Simulation summary

cadmium tin phosphide (space group I-42d), in the CdGeP<sub>2</sub> lattice; r2SCAN; calculated smallest direct gap: 1.273 eV; vs experiment: unstrained CdSnP2 (chalcopyrite, I-42d): band gap 1.17 eV
In<sub>2</sub>TeSe<sub>2</sub> (space group I4<sub>1</sub>md), N<sub>Se</sub> defect; r²SCAN+rVV10 with HSE06 band edges; ε(-1/0) − E<sub>v</sub>: 0.86 eV; E<sub>c</sub> − ε(-1/0): 1.34 eV